First-principles data

monoclinic Ca3Si8P14 in P2_1/c, No. 14 by r²SCAN => distance to the next valence band 0.19 eV
Al by HSE => bulk modulus 84 GPa; vs measured: bulk modulus 75.2 GPa
cubic ZrCuF6 in Fm-3m, No. 225, constrained to the ZrAuF6 lattice by LAK => spin polarisation near the Fermi level -100 %, largest spin moment on one atom 0.823 μB
orthorhombic Sc2Ni3Pt3 in Pmmm, No. 47 by r²SCAN => plasma frequency 3.98 eV, rms Fermi velocity 4.00 ×10⁵ m/s, resistivity times mean free path 15.1 ×10⁻¹⁶ Ω m², lowest plasma frequency 3.30 eV, highest plasma frequency 4.37 eV, resistivity times mean free path along best axis 12.8 ×10⁻¹⁶ Ω m²
cubic ZnSnF6 in Fm-3m, No. 225 by r²SCAN => shear modulus 34.8 GPa, Young's modulus 92.6 GPa, Poisson ratio 0.33, density 3.94 g/cm³, hydrostatic bulk modulus 91.7 GPa, universal anisotropy index 2.8
monoclinic Ca2YZrAs4 in P2/m, No. 10 by r²SCAN => interband ε2 (3 eV) 4.6, interband ε2 (5 eV) 9.6
monoclinic SbSe2 in C2/m, No. 12 by r2SCAN+rVV10 => electrons per atom (filled shells, Sb 5s) 1.9, band centre from the valence band top (filled shells, Sb 5s) -8.61 eV, electrons per atom (filled shells, Sb 5p) 2.5, electrons per atom (filled shells, Se 4p) 4.3, band centre from the valence band top (filled shells, Se 4p) -3.04 eV
rhombohedral Y9Al5S21 in R3, No. 146 by r²SCAN => distance to the next valence band 0.00 eV
monoclinic AgCu4(AsO4)3 in C2/c, No. 15, 300 K by r²SCAN => lattice thermal conductivity within one 100 nm grain (a) 1.6 W/(m K), lattice thermal conductivity within one 100 nm grain (b) 1.7 W/(m K), lattice thermal conductivity within one 100 nm grain (c) 0.77 W/(m K)
SnSeS in P63mc by r2SCAN+rVV10 => hole mass (in the ab plane) 1.2 m_e, hole mass (along c) 3.1 m_e
monoclinic ThTl2Po3 in C2/m, No. 12 by r2SCAN+rVV10 => volume 38.8 Å³ per atom
cubic Mg3MnSe4 in P-43m, No. 215 by r2SCAN+rVV10 => energy above hull 33 meV/atom, cohesive energy 3.77 eV/atom, density 3.57 g/cm³